DFT results

compound	space group	method	E_form [eV/atom]
K2Mn(SO4)F3	P21/c	r2SCAN+U	-2.42
Rb3V2F7	I4/mmm	r2SCAN+U	-3.05